DFT (r2SCAN) gives BeCsO4V (space group F-43m, No. 216) a conventional cell volume (Z = 4) of 459.8 Å³ and a volume per atom of 16.42 Å³.
DFT (r2SCAN) predicts that BC2Ca3Ge3La6 (space group C2/m, No. 12) has a unit-cell volume of 796.8 Å³ and a number of atoms in the cell of 30.
MACE-MPA-0 (machine-learned potential) gives Ba2Sr7 (space group P-3m1, No. 164) a unit cell volume of 504.1 Å³, a number of atoms in the cell of 9 and a volume per atom of 56.02 Å³.
DFT (r2SCAN) gives AlGe4 (space group I41/a, No. 88) a unit cell volume (Z = 4) of 468.2 Å³ and a volume per atom of 23.41 Å³.